Computed values

When Hf$_{6}$CN$_{5}$ [C2/m] is calculated with r2SCAN, the visible light transmittance of a 10 nm film is 65 %, the energy width ΔE of the hyperbolic window is 0.00 eV and the mean imaginary dielectric constant ε₂ due to interband transitions at wavelengths of 800 to 2500 nm is 43. We ran r2SCAN+rVV10 on BaSnAsO [P6$_{3}$mc] and found that its visible light transmittance of a 10 nm film is 48 %, its energy width ΔE of the hyperbolic window is 0.94 eV and its mean imaginary dielectric constant ε₂ due to interband transitions at wavelengths of 800 to 2500 nm is 0.00. When Sr$_{4}$CuAg$_{3}$ [Pmm2] is calculated with r2SCAN, the visible light transmittance of a 10 nm film is 45 %, the energy width ΔE of the hyperbolic window is 0.00 eV and the mean imaginary dielectric constant ε₂ due to interband transitions at wavelengths of 800 to 2500 nm is 26. When Ag$_{2}$PdCl$_{5}$ [Cmcm] is calculated with r2SCAN+rVV10, the visible light transmittance of a 10 nm film is 65 %, the energy width ΔE of the hyperbolic window is 1.71 eV and the mean imaginary dielectric constant ε₂ due to interband transitions at wavelengths of 800 to 2500 nm is 2.9. We ran r2SCAN on Ca7Mg [I4/mmm] and found that its visible light transmittance of a 10 nm film is 64 %, its energy width ΔE of the hyperbolic window is 0.00 eV and its mean imaginary dielectric constant ε₂ due to interband transitions at wavelengths of 800 to 2500 nm is 19.